Simulation summary

Within r2SCAN+D3(BJ), rhombohedral P₈S₉ [R3̄m] is found to have a unit-cell volume (hexagonal axes) of 928.1 Å³ and a number of atoms in the cell of 51.
cubic Li₃KBr₄ [Pm3̄m] was studied in r2SCAN meta-GGA, where its unit-cell volume equals 205.4 Å³ and its number of formula units Z equals 1.
Within r2SCAN meta-GGA, tetragonal FeCa₂O₃Cl [P4/nmm] is found to have a unit-cell volume of 200.8 Å³, a number of formula units Z of 2 and a volume per atom of 14.34 Å³.
monoclinic PdPt₃Si₄ [P2₁/m] was studied in SevenNet-0 (machine-learned potential), where its unit-cell volume equals 245.3 Å³, its number of formula units Z equals 2 and its volume per atom equals 15.33 Å³.